Computed values

We ran DFT (r2SCAN) on a (100)-oriented surface of Ti8Si in No. 139 (slab thickness = 17.2 Å) and found that its work function is 3.64 eV.

We ran r2SCAN+U on Rb3WF6 in No. 128 and found that its other spins edge below the valence band top is 3.95 eV and its other spins edge above the conduction band bottom is 0.27 eV.

When NaBaBO3 in No. 12 is calculated with hybrid DFT (HSE06), the theoretical band gap is 5.56 eV.

When a (20-1)-oriented surface of TaNb2Te6 in No. 12 is calculated with the study of adsorption in HSE06 (starting from r2SCAN+rVV10's structures), the adsorption energy of H by HSE06 is 0.23 eV.

When NbW3Se6Te2 in No. 187 (-0.8% axial strain in the [1-100] direction) is calculated with r2SCAN+D3(BJ), the mean transverse strain is 0.336 %.

When In2Ga4O9 in No. 165 (for T = 600 K) is calculated with DFT (r2SCAN), the median free path (heat carriers) is 18 nm, the median speed (heat carriers) is 3.2 km/s and the median lifetime (heat carriers) is 4.5 ps.

We ran DFT (r2SCAN) on a vanadium substitutional on tellurium in glassy O0.6667Te0.3333 (mean over sites, Fermi level at the valence band's top, against bcc V and trigonal Te) (remark: the same calculation in HSE06 failed its lab check; a learned potential made the glass) and found that its formation energy (charge +1) is -6.03 eV, its formation energy (charge 0) is -4.33 eV, its formation energy (charge -1) is -2.33 eV and its formation energy (charge -2) is 0.07 eV.

We ran DFT (r2SCAN) on BaCuSb in No. 194 and found that its shear modulus is 33 GPa and its Young's modulus is 80 GPa.

We ran DFT (r2SCAN) on La8AgAuAl2 in No. 139 (applied [100]–[001] shear of +1.5%) (remark: without LO-TO splitting) and found that its highest zone-center phonon is 220 cm⁻¹.

We ran r2SCAN with spin–orbit coupling on Fr3KTe2O8 in No. 164 and found that its valence spin splitting is 0.00 meV, its valence spin splitting coefficient α is 0.00 eV Å, its conduction spin splitting is 0.00 meV and its conduction spin splitting coefficient α is 0.00 eV Å.

When Ba3Ir5O15 in No. 127 is calculated with DFT (r2SCAN), the largest atomic moment is 0.44 μB, the magnetisation is 0.00 T, the size of the spin polarisation at Fermi level is 0.00 % and the lead of parallel spins over the best other order is -16 meV per magnetic atom.

When holes in Ca4Ti3O10 in No. 61 is calculated with hybrid DFT (HSE06) (remark: The holes are so heavy that they may hop rather than move in bands, which the calculation assumes), the Seebeck coefficient at 300 K (doping 1e+18 per cm³) is 786 μV/K, the Seebeck coefficient at 300 K (doping 1e+19 per cm³) is 588 μV/K, the Seebeck coefficient at 300 K (doping 1e+20 per cm³) is 389 μV/K and the Seebeck coefficient at 300 K (doping 1e+21 per cm³) is 191 μV/K.

When La2Ir2AsPO2 in No. 99 is calculated with DFT (r2SCAN), the electrons per atom (filled shells, O 2p) is 4.7 and the band centre from the Fermi level (filled shells, O 2p) is -4.39 eV.

When Ta2C (tantalum hemicarbide) in No. 58 is calculated with DFT (r2SCAN), the theoretical band gap is 0.00 eV. In the lab, Ta2C (hexagonal L'3 type, P63/mmc) shows a band gap of 0 eV (a metal, no gap).

When holes in α-zirconium nitride iodide in No. 59 is calculated with r2SCAN with spin–orbit coupling, the Seebeck coefficient at 300 K (doping 1e+18 per cm³) is 429 μV/K, the Seebeck coefficient at 300 K (doping 1e+19 per cm³) is 238 μV/K, the Seebeck coefficient at 300 K (doping 1e+20 per cm³) is 91 μV/K and the Seebeck coefficient at 300 K (doping 1e+21 per cm³) is 76 μV/K.

When AgV2Te4 in No. 141 is calculated with r2SCAN+rVV10, the states at Fermi level with spin-orbit coupling is 0.52 per eV per atom.

We ran DFT (r2SCAN) on Ti2Ge in No. 140 and found that its volume is 16.1 Å³ per atom.

We ran DFT (r2SCAN) on PrAuSn in No. 186 and found that its colour CIELAB (L*) is 81, its colour CIELAB (a*) is -2, its colour CIELAB (b*) is 11 and its colour CIELAB (C*) is 11.

We ran r2SCAN, from the Fermi surface on AuBe2 in No. 227 and found that its mean plasma frequency is 6.24 eV.

When LaAgSnTe3 in Cmcm is calculated with r2SCAN+rVV10, the field gradient Vzz (Sn) is -4.40 ×10²¹ V/m² and the field gradient's asymmetry (Sn) is 0.28.

When Nb4Zn2C in No. 227 is calculated with DFT (r2SCAN), the electrons per atom (filled shells, Nb 4d) is 4.4, the band centre from the Fermi level (filled shells, Nb 4d) is -2.32 eV, the electrons per atom (filled shells, Zn 3d) is 9.9, the band centre from the Fermi level (filled shells, Zn 3d) is -7.55 eV, the electrons per atom (filled shells, C 2p) is 3.3 and the band centre from the Fermi level (filled shells, C 2p) is -3.89 eV.

We ran hybrid DFT (HSE06) on BaC8 in No. 70 and found that its theoretical band gap is 0.00 eV.

When Sr2YGaS5 in No. 36 is calculated with DFT (r2SCAN), the bulk over shear modulus is 1.81, the longitudinal sound speed is 4.73 km/s, the transverse sound speed is 2.67 km/s, the mean sound speed is 2.97 km/s, the Debye temperature is 306 K and the minimum lattice thermal conductivity is 0.67 W/(m K).

We ran r2SCAN with spin–orbit coupling on holes in CuNbO3 in No. 14 (remark: The undoped crystal's own electrons and holes change the coefficient by 10 μV/K or more up to 10¹⁸ per cm³ at 600 K and up to 10²⁰ at 900 K, and the second set's often at heavier doping and lower temperature too. Those values, of which some even have their sign reversed, hang on the gap, and on giving electrons and holes the same relaxation time. r2SCAN usually makes a gap too narrow. HSE06 gives these bands a gap of 1.80 eV) and found that its highest power factor over relaxation time (300 K) is 15 ×10¹⁰ W/(m K² s), its highest power factor over relaxation time (600 K) is 19 ×10¹⁰ W/(m K² s) and its highest power factor over relaxation time (900 K) is 18 ×10¹⁰ W/(m K² s).